Simulation summary

ZnSi2Bi2 (P1) / r2SCAN+rVV10 / magnetic moment per formula unit 0.00 μB
rhombohedral Sr<sub>4</sub>Te<sub>3</sub> (R-3m) / vdW-DF3-opt2 / magnetic moment per formula unit 0.00 μB
monoclinic FeOCl (P2/c) / HSE06 / magnetic moment per formula unit 0.00 μB
L12 Mg3In (Pm-3m) / r2SCAN / magnetic moment per formula unit 0.00 μB
WVS₄ (P-6m2) / LDA (VWN) / magnetic moment per formula unit 0.00 μB
LuMnO3 (P63cm) / BLYP (remark: in its own antiferromagnetic order) / magnetic moment per formula unit 0.00 μB
monoclinic Rb<sub>2</sub>Ca<sub>2</sub>FeO<sub>4</sub> (C2/m) / PBE+U (remark: another spin order may be lower) / magnetic moment per formula unit 4.00 μB
UIrSn (P-62m) / r2SCAN (remark: the magnetic order is undecided) / magnetic moment per formula unit 0.00 μB
monoclinic Zr<sub>4</sub>Ta<sub>2</sub>C<sub>5</sub> (C2/m) / r2SCAN / magnetic moment per formula unit 0.00 μB
ZrTcZn4 (F-43m) / r2SCAN / magnetic moment per formula unit 0.00 μB
trigonal Sn<sub>3</sub>SeI<sub>2</sub>Br<sub>2</sub> (P-3m1) / r2SCAN+rVV10 / magnetic moment per formula unit 0.00 μB
monoclinic AuTeBr<sub>7</sub> (Cm) / r2SCAN+D4 / magnetic moment per formula unit 0.00 μB
TiVO3 (Pna21) / r2SCAN+U / magnetic moment per formula unit 0.00 μB
rhombohedral TiFeCl<sub>6</sub> (R3) / LDA (remark: another spin order may be lower) / magnetic moment per formula unit 4.0 μB
rhombohedral TlAgMnSnI<sub>6</sub> (R3) / PBEsol+SOC (remark: another spin order may be lower) / magnetic moment per formula unit 4.99 μB
hexagonal ErBeSi (P6<sub>3</sub>/mmc) / r2SCAN (remark: 4f moments left out) / magnetic moment per formula unit 0.00 μB